According to PBEsol+DMFT, the (110) surface of ZrFeRhGa (F-43m) (6.5 Å film) has an electronic heat capacity coefficient of 38.960 mJ/(mol K²).
At the PBEsol+DMFT level, Ga₂Ti (Cmmm, No. 65) (-1.2% strain applied along the [010] axis) shows an electronic heat capacity coefficient of 2.886 mJ/(mol K²).
According to PBEsol+DMFT, Ti6Co5Ir (Immm) has an electronic heat capacity coefficient of 62.28 mJ/(mol K²).
At the PBEsol+DMFT level, Fe2YO (Imma) (-1.5% uniaxial strain along [010], other dimensions held) (remark: doubtful: the result may have an error that comes from the set-up or the analysis) shows an electronic heat capacity coefficient of 24.044 mJ/(mol K²).
According to PBEsol+DMFT, AlCo₃Y₂ (R-3m, No. 166) has an electronic heat capacity coefficient of 16.530 mJ/(mol K²).
According to PBEsol+DMFT, Pt₃Co (I4/mmm, No. 139) has an electronic heat capacity coefficient of 73.48 mJ/(mol K²).
At the PBEsol+DMFT level, Co₃Si (P6₃/mmc, No. 194) (+1.5% strain applied along the [1-100] axis) shows an electronic heat capacity coefficient of 19.800 mJ/(mol K²).
According to PBEsol+DMFT, Al₄NiGd₂Si₂ (I4/mmm, No. 139) has an electronic heat capacity coefficient of 6.669 mJ/(mol K²).
At the PBEsol+DMFT level, 1T-niobium diselenide (NbSe2) (P-3m1, No. 164) (-1.2% strain applied along the [1-100] axis) shows an electronic heat capacity coefficient of 4.587 mJ/(mol K²). Measurements on unstrained NbSe2 (P63/mmc) find a Sommerfeld coefficient of 20.49 mJ/(mol K²).
According to PBEsol+DMFT, Ni₂CoPtSi₈ (R-3m, No. 166) (at 6 GPa) has an electronic heat capacity coefficient of 4.81 mJ/(mol K²).
At the PBEsol+DMFT level, RuScGe (P-62m, No. 189) shows an electronic heat capacity coefficient of 2.229 mJ/(mol K²).
According to PBEsol+DMFT, V₂TaC₂ (R-3m, No. 166) has an electronic heat capacity coefficient of 7.580 mJ/(mol K²).
According to PBEsol+DMFT, NiCuIn (Imma) (at 4.5 GPa) has an electronic heat capacity coefficient of 5.271 mJ/(mol K²).
At the PBEsol+DMFT level, a (101)-oriented surface of Al₅Co₄V (P4/mmm, No. 123) (5.5 Å thick film) shows an electronic heat capacity coefficient of 65.16 mJ/(mol K²).
At the PBEsol+DMFT level, NiCo₇Al₂ (P3m1, No. 156) (at 20 GPa) shows an electronic heat capacity coefficient of 104.1 mJ/(mol K²).
At the PBEsol+DMFT level, In₂Ti₂P (R-3m, No. 166) shows an electronic heat capacity coefficient of 8.390 mJ/(mol K²).